Computed values

double perovskite Sr$_{2}$NiTeO$_{6}$ in C2/m by DFT (PBEsol) → volume of the conventional unit cell (Z = 2) 244.4 Å³, volume per atom 12.22 Å³
B2 AuY in Pm-3m by PET-OMat-S (machine-learned potential) → unit-cell volume (Z = 1) 46.80 Å³
RaBaSe2 in R-3m by r2SCAN+SOC → unit cell volume (hexagonal axes) 460.0 Å³, number of atoms in the cell 12
ScHf4N5 in R-3m by r2SCAN meta-GGA → unit cell volume (hexagonal axes) 346.2 Å³, number of formula units Z 3
UCoGa$_{5}$ in P4/mmm by r2SCAN meta-GGA → unit cell volume 120.0 Å³, number of formula units Z 1
ordered GaP$_{0.5}$As$_{0.5}$ in P3m1 by MS2 → cell volume V (4 atoms) 87.26 Å³, volume per atom 21.82 Å³
SnSi$_{9}$ in R3m by PET-MAD-S 1.6 (machine-learned potential) → volume of the unit cell (hexagonal axes) 643.6 Å³, number of formula units Z 3
Be$_{4}$SbI$_{5}$ in Pmm2 by r2SCAN+rVV10 → cell volume 279.7 Å³, number of formula units Z 1
Ca2V3O8 in C2/m by r2SCAN+rVV10 → volume of the conventional unit cell 308.4 Å³, number of formula units Z 2
NaSrHgBi in F-43m by HSE06 hybrid DFT → unit-cell volume 497.3 Å³, number of atoms in the cell 16
YC$_{2}$ in P6/mmm by PET-MAD-S 1.6 (machine-learned potential) → unit cell volume (Z = 1) 32.15 Å³
t-ZrO$_{2}$ by DFT-LDA → unit cell volume (6 atoms) 64.07 Å³
V2FePd in P4/mmm by PET-OMat-S (machine-learned potential) → cell volume (Z = 1) 51.99 Å³
HfCdNAs in R$\bar{3}$m by r2SCAN meta-GGA → unit cell volume (hexagonal axes, 24 atoms) 433.3 Å³, volume per atom 18.05 Å³
Zn5S4Te in I-4m2 by PET-OMat-S (machine-learned potential) → conventional cell volume 438.3 Å³, number of formula units Z 2
TiO$_{2}$-II by vdW-DF-cx → cell volume 122.5 Å³, number of atoms in the cell 12, volume per atom 10.21 Å³
ScGaMgO$_{4}$ in R3m by MACE-MPA-0 (machine-learned potential) → conventional cell volume (hexagonal axes, Z = 3) 243.7 Å³
Ti$_{5}$Mo in P4/mmm by DFT (PBEsol) → cell volume V 97.80 Å³, number of formula units Z 1
ordered NbSe$_{0.5}$S$_{1.5}$ in Cm by r2SCAN+D3(BJ) → unit cell volume (24 atoms) 486.0 Å³, volume per atom 20.25 Å³
Cs$_{2}$K$_{3}$NaH$_{4}$F$_{2}$ in C2 by PET-MAD-S 1.6+D3(BJ) (machine-learned potential) → volume of the unit cell 543.2 Å³, number of formula units Z 2
Pd2SeS3 in Pc by DFT (PBEsol) → conventional cell volume 230.6 Å³, number of formula units Z 2
Sc$_{3}$Ni$_{4}$Zn$_{2}$ in C2/m by HSE06 hybrid DFT → unit cell volume 267.9 Å³, number of atoms in the cell 18, volume per atom 14.88 Å³
ZnWO4 in P2/c by r2SCAN meta-GGA → conventional cell volume (12 atoms) 132.4 Å³
Ca2Mg6In3 in P-62m by r2SCAN meta-GGA → volume of the unit cell 296.3 Å³, number of atoms in the cell 11
Al9O(TeO6)4(OH) in Cm by r2SCAN meta-GGA → unit cell volume (Z = 2) 740.0 Å³, volume per atom 9.250 Å³
Ca2SnO4 in Pbam by HSE06 hybrid DFT → unit cell volume 183.1 Å³, number of formula units Z 2, volume per atom 13.08 Å³
LaAuCu$_{2}$ in Amm2 by r2SCAN meta-GGA → unit cell volume 304.8 Å³, number of formula units Z 4
Ca$_{5}$Ag$_{4}$Sn in P4/mmm by r2SCAN meta-GGA → unit-cell volume 256.4 Å³, number of formula units Z 1
LiTlNiF$_{6}$ in P4$_{2}$nm by r2SCAN+U → volume of the conventional unit cell 221.8 Å³, number of formula units Z 2
Cu2GaAlSe4 in I-4 by MACE-MPA-0 (machine-learned potential) → volume of the conventional unit cell 359.4 Å³, number of formula units Z 2
HfZr2Pt2NiAl3 in Amm2 by SevenNet-l3i5 (machine-learned potential) → conventional cell volume 311.3 Å³, number of atoms in the cell 18
wurtzite Si$_{0.5}$Ge$_{0.5}$ by GFN1-xTB (tight binding) → cell volume V 92.64 Å³, number of atoms in the cell 4